First-principles data

r²SCAN predicts that Sn3Ca5Sr2N2 [Cmmm] has a formation energy of -0.90 eV per atom.
DFT-LDA gives AgCd2InS4 [I-42m] (-4.5% biaxial strain in the (001) plane) an energy relative to the unstrained cell of 16.49 meV/atom and a mean in-plane stress, positive in tension of -2.511 GPa.
r²SCAN predicts that Cu5Eu [P6/mmm] has a unscreened plasma energy of free electrons of 4.98 eV, a least unscreened plasma energy over polarisations of 3.84 eV, a plasmonic quality −ε1/ε2 at 633 nm of 0.80, a sunlight absorbed by an opaque piece of 30 %, a daylight through a 10 nm film of 36 % and a width of hyperbolic range of 0.00 eV.
HSE gives C6H8Cu2Mo3N6O10 [P-1] a theoretical least direct gap of 2.71 eV and a theoretical band gap with spin-orbit coupling of 2.68 eV.
r²SCAN gives GaNi6Mo [P4/mmm] an interband ε2 (0.5 eV) of 48, an interband ε2 (0.75 eV) of 68, an interband ε2 (1 eV) of 55, an interband ε2 (1.25 eV) of 55, an interband ε2 (1.5 eV) of 63 and an interband ε2 (2 eV) of 34.
r²SCAN predicts that SnCuP [P-6m2] has a field gradient Vzz (P) of 3.30 ×10²¹ V/m² and a field gradient's asymmetry (P) of 0.00.
HSE06 + SOC predicts that n-type conduction in TiZnBi2O6 [Cm] has a highest power factor over relaxation time (600 K) of 10 ×10¹⁰ W/(m K² s) and a highest power factor over relaxation time (900 K) of 21 ×10¹⁰ W/(m K² s).
HSE gives a Mg-site vacancy in hexagonal perovskite MgBa3Sb2O9 (remark: further charges may be stable) a transition level below conduction band (+4/+2) of 4.58 eV, a transition level above valence band (+2/+1) of 0.60 eV, a transition level below conduction band (+2/+1) of 4.21 eV, a transition level above valence band (+1/-2) of 0.88 eV and a transition level below conduction band (+1/-2) of 3.94 eV.
r²SCAN gives In3Pd2Ca2 [C2/m] a formation energy of -0.70 eV per atom.
HSE predicts that ZnBa2N2 [I4/mmm] has a lattice thermal conductivity along a at 300 K by the Boltzmann equation in HSE06 of 2.29 W/(m K), a lattice thermal conductivity along b at 300 K by the Boltzmann equation in HSE06 of 2.29 W/(m K), a lattice thermal conductivity along c at 300 K by the Boltzmann equation in HSE06 of 2.65 W/(m K), a free path beyond which half of the heat is carried at 300 K by the Boltzmann equation in HSE06 of 5.7 nm, a mean lattice thermal conductivity with one isotope of each element at 300 K by the Boltzmann equation in HSE06 of 2.43 W/(m K) and a share of the heat-carrying phonons' scattering that is by four-phonon collisions at 300 K by the Boltzmann equation in HSE06 of 19.4 %.
r2SCAN + SOC gives n-type conduction in AgLaSeS [R-3m] a highest power factor over relaxation time (with a coefficient of at least 100 microvolt per K, 300 K) of 2.7 ×10¹⁰ W/(m K² s) and a highest power factor over relaxation time (with a coefficient of at least 100 microvolt per K, 600 K) of 10 ×10¹⁰ W/(m K² s).
phonons alone in r2SCAN, at 300 K predicts that Hf3BN2 [Cmcm] has a mean free path of electrons at 300 K in r2SCAN of 6.6 nm.
r2SCAN+rVV10 shifted to the HSE06 gap gives LiPb2BiSe4 [P2/m] a theoretical onset above band gap of 0.51 eV, an onset of direct absorption at 10 per μm of 1.49 eV, a direct absorption at 589 nm of 50 per μm and an efficiency of an ideal solar cell 0.5 μm thick by direct absorption of 7.1 %.
r²SCAN predicts that Ba4B11O20F [Cmc21] has a mean electron effective mass of 0.71 electron masses.
r²SCAN predicts that Pd7Ca3Si4 [C2/m] has an interband ε2 (0.5 eV) of 81, an interband ε2 (0.75 eV) of 54, an interband ε2 (1 eV) of 37, an interband ε2 (1.25 eV) of 29, an interband ε2 (1.5 eV) of 23 and an interband ε2 (2 eV) of 15.
HSE gives CsZn2BO3Cl2 [R32] a theoretical least direct gap of 6.00 eV and a theoretical band gap with spin-orbit coupling of 5.63 eV.
r2SCAN+rVV10 predicts that non-crystalline SiB0.354C0.5N0.229 (ρ = 2.721 g/cm³) (remark: a learned potential made the glass; this method failed its lab check; its conductivities tend to be low) has a Allen-Feldman thermal conductivity at 300 K of 1.06 W/(m K) and a thermal diffusivity at 300 K of 0.501 mm²/s.
r²SCAN gives Ga3CuMg3Ge2 [P-62m] a resistivity times mean free path along worst axis of 17.8 ×10⁻¹⁶ Ω m².
r²SCAN gives Al3AgTl2F12 [R-3m] a quadrupole coupling size (Al) of 7.82 MHz and a highest NQR line (Al) of 2.34 MHz.
r²SCAN gives In2Ni9Sb [P4/mmm] a quadrupole coupling size (Sb) of 17.3 MHz and a highest NQR line (Sb) of 5.20 MHz.
r2SCAN + SOC predicts that n-type conduction in L21 TiRu2Si (remark: The undoped crystal's own electrons and holes change the coefficient by 10 μV/K or more up to 10¹⁹ per cm³ at 300 K, up to 10²⁰ at 600 K and up to 10²⁰ at 900 K, and the second set's often at heavier doping and lower temperature too. Those values, of which some even have their sign reversed, hang on the gap, and on giving electrons and holes the same relaxation time. HSE06 gives these bands a gap of 0.71 eV) has a Seebeck coefficient at 300 K (doping 1e+18 per cm³) of -5 μV/K, a Seebeck coefficient at 300 K (doping 1e+19 per cm³) of -222 μV/K, a Seebeck coefficient at 300 K (doping 1e+20 per cm³) of -117 μV/K and a Seebeck coefficient at 300 K (doping 1e+21 per cm³) of -28 μV/K.
GGA-PBEsol gives AlGaSc2N4 [P4/mmm] (remark: doubtful) a mean electronic relative permittivity of 11.63 and a long-wavelength refractive index (mean over directions) of 3.410.
r²SCAN predicts that Bi2Pd3Te2 [C2/m] has a resistivity times mean free path along worst axis of 30.5 ×10⁻¹⁶ Ω m².
DFT-LDA predicts that a Lu-for-Hf substitution in HfS3 [P21/m] (1 in 8) (remark: doubtful) has a net spin moment of the cell of 0.001 μB and a largest spin moment on one atom of 0.000 μB.
r²SCAN gives orthorhombic perovskite MgGeO3 an onset of strong absorption (10 per μm) of 4.804 eV, a reflectance at 589 nm of 10.06 %, a refractive index at 589 nm of 1.929, an extinction coefficient at 589 nm of 0.000, a refractive index at 193 nm of 2.192 and an extinction coefficient at 193 nm of 0.386. In the lab, MgGeO3 (phase not stated) shows a refractive index of 1.741 (at 589 nm, least principal value).
r2SCAN+U gives Cr2PdO6 [Pnnm] a distance to the next valence band of its spin of 0.31 eV.
r2SCAN+rVV10 gives Ca4NBr5 [C2/m] a mean electron effective mass of 0.93 electron masses.
HISS predicts that LiFe2B2 [I4/mmm] has a net magnetic moment of 0.00 μB per atom.
r2SCAN+U gives PuAl2CeO6 [C2] a hole mass (at 3° from the normal to the bc plane) of 2.1 m_e, a hole mass (along b) of 6.9 m_e and a hole mass (at 3° from c) of 7.2 m_e.
GGA-PBEsol predicts that RuSi [P63/mmc] has a density of states within about 0.2 eV of the Fermi level of 0.554 states/eV per atom and an energy relative to the P4/nmm structure of 93.36 meV/atom.
PET-OMat-S (machine-learned potential) gives Ir2CuGa [Fm-3m] a lowest optical phonon at the zone centre (negative if imaginary) of 113.3 cm⁻¹.
r²SCAN gives Ga7Ti3 [C2/m] a reflectance (450 nm) of 51 %, a reflectance (550 nm) of 54 %, a reflectance (633 nm) of 55 % and a reflectance (650 nm) of 56 %.